Simulation summary

According to PET-OMAD-S (machine-learned potential), Nb3Hf [#187] has a conventional cell volume (4 atoms) of 75.24 Å³ and a volume per atom of 18.81 Å³. According to r2SCAN+rVV10, RhLuC2 [#38] has a unit-cell volume of 100.3 Å³ and a number of formula units Z of 2.